Computed values

Compound, Space group, System, Functional, Remark, Result
RbYSeS, R3m, -, HSE06+D3, -, volume 27 Å³ per atom
PrHAt2, R3m, -, r2SCAN+rVV10 shifted to the HSE06 gap, -, refractive index at long wavelengths 2.46; electronic permittivity 6.06; refractive index at 589 nm 2.62; birefringence at long wavelengths 0.013; birefringence at 589 nm 0.003; Abbe number 12
In4N2AsSb, P-4m2, -, DFT-r2SCAN, -, density of states within about 0.2 eV of the Fermi level 0.237 states/eV per atom
TiNbTe4, P2/m, -, r2SCAN+rVV10, -, plasma frequency 3.29 eV; rms Fermi velocity 4.37 ×10⁵ m/s; resistivity times mean free path 20.8 ×10⁻¹⁶ Ω m²; lowest plasma frequency 1.68 eV; highest plasma frequency 4.05 eV; resistivity times mean free path along best axis 14.5 ×10⁻¹⁶ Ω m²
FeIr3, P4/mmm, +2.25% biaxial strain in the (001) plane, PET-OMat-S (machine-learned potential), -, volume 14 Å³ per atom
Cd2GeTe4, I-4, -, HSE06+D3, -, bulk modulus in HSE06 36 GPa; shear modulus in HSE06 19 GPa; Young's modulus in HSE06 47 GPa; mean sound speed 1.93 km/s; shear modulus of the softest plane and direction 10.1 GPa
Y2Cu4ZnGe3, P-4m2, -, DFT-r2SCAN, -, interband ε2 (3 eV) 12; interband ε2 (5 eV) 8.3
TaP, I41md, "neutral interstitial Al atom, P-rich limit, 36-atom supercell", r2SCAN+D3(BJ)-ATM+SOC, doubtful: it includes the strain energy of another functional's geometry, formation energy 3.5 eV
Ti4CN3, P2/c, -, DFT-PBEsol, -, phonon energy below which half of the resistivity at 77 K lies 27 meV
HoCuPb, P63/mmc, -, DFT-r2SCAN, -, colour CIELAB (L*) 76; colour CIELAB (a*) 7; colour CIELAB (b*) 9; colour CIELAB (C*) 11
cubic Laves phase NpRu2, -, -, PET-OMat-S (machine-learned potential), -, formation energy 0.0 eV per atom
Sr2AgPtO6, P21/c, temperature: 300 K, DFT-r2SCAN, -, lattice thermal conductivity within one 100 nm grain (a) 1.8 W/(m K); lattice thermal conductivity within one 100 nm grain (b) 1.9 W/(m K); lattice thermal conductivity within one 100 nm grain (c) 2.1 W/(m K)